- SrSnO3(001) contacted by ScPt(110): r2SCAN+rVV10 with HSE06 band edges (remark: this method failed a lab check: a barrier's change between two metals on one substrate) electron Schottky barrier 0.129 eV, hole Schottky barrier 3.45 eV
- K2GeSe3 (P-1), As on Se's site, site 2i at 0.28 0.96 0.47, in the growth that favours it most: r2SCAN+rVV10 with HSE06 band edges defect formation enthalpy with the Fermi energy at midgap 1.16 eV